## CCl2F3I [Cmce], +1.2% uniaxial strain along [001]
r2SCAN+D3(BJ)-ATM results
hole mass (harmonic mean over directions): 1.400 m_e
energy relative to the unstrained cell: 0.085 meV/atom
uniaxial stress, positive in tension: 0.116 GPa

## hexagonal cadmium telluride
Stillinger-Weber (force field) results
lowest optical phonon at the zone centre (negative if imaginary): 47.66 cm⁻¹

## K2Y(CO3)(PO4) [P21/m]
r2SCAN shifted to the HSE06 gap results
refractive index at 589 nm (along b): 1.51
refractive index at 589 nm (at 12° from a): 1.55
refractive index at 589 nm (at 13° from c): 1.58

## Ag3MnBr6Cl2 [C2/m]
r2SCAN+U+rVV10 results
nearest neighbours (Ag–Cl): 2.41 Å
nearest neighbours (Ag–Br): 2.62 Å
nearest neighbours (Mn–Br): 2.64 Å

## ZrSiAs [P4/nmm]
r²SCAN results
plasma frequency: 5.01 eV
rms Fermi velocity: 7.74 ×10⁵ m/s
resistivity times mean free path: 15.8 ×10⁻¹⁶ Ω m²
lowest plasma frequency: 2.36 eV
highest plasma frequency: 5.90 eV
resistivity times mean free path along best axis: 11.5 ×10⁻¹⁶ Ω m²

## hexagonal SrTa4O11(11-20) on top of hexagonal MoTe2(0001)
r2SCAN+rVV10 results
shortest distance across: 2.96 Å

## Sr4Ga(CN2)N3 [P21/c]
r²SCAN results
energy above hull: 0.0 meV/atom
cohesive energy: 4.66 eV/atom
density: 4.52 g/cm³
lab value: Sr4Ga(CN2)N3 (monoclinic): density 4.532 g/cm³ (150 K, calculated from X-ray cell)

## P3221 SiO2(01-11) on F-43m AlSb(110)
r2SCAN+rVV10 results
shortest distance across: 1.74 Å

## brannerite-type magnesium metavanadate, Cl_O center, site 4i at 0.35 0 0.89
r2SCAN with HSE06 band edges results
unpaired electrons (charge +1): 0.00
unpaired electrons (charge 0): 1

## Ca3Ga5 [Cmcm]
HSE06+SOC results
undoped Seebeck coefficient (600 K): 12 μV/K
undoped Seebeck coefficient (900 K): 18 μV/K

## Sc5MoRu6 [Immm]
r²SCAN results
wavelength (dip in reflectance): 410 nm
reflectance (dip in reflectance): 51 %

## Ca2MoF8 [C2/m]
r2SCAN+U results
effective density of valence states at 300 K: 2.8e+20 per cm³
distance to the next valence band of its spin: 0.19 eV
distance to the valence top of the other spin: 1.54 eV

## CaSn2Te3 [Immm]
PBEsol results
mean electron effective mass: 0.12 m_e

## ScCu4P2 [P42/mnm]
MGGAC results
density of states within about 0.4 eV of the Fermi level: 0.261 states/eV per atom

## K3CuZn2F9 [C2/m]
r²SCAN results
mean electron effective mass: 7.30 m_e

## ZnSc8Hf6N15 [C2/m]
r²SCAN results
least plasma energy over polarisations: 4.65 eV
ratio of the second-greatest to the greatest of the three principal plasma energies: 1
share of sunlight that a flat surface absorbs: 43 %
transmittance of daylight through a film 10 nm thick: 92 %
plasmonic quality −ε1/ε2 at 633 nm: 0.91
reflectance at 633 nm: 43 %